{"formula": "monoclinic BaCu2Sn2", "sg": "C2/m, #12", "xc": "vdW-DF-cx", "energy of formation [eV per atom]": -0.4}
{"formula": "tetragonal SmNi2Ge2", "sg": "I4/mmm, #139", "xc": "DFT-r2SCAN", "energy of formation [eV per atom]": -0.7}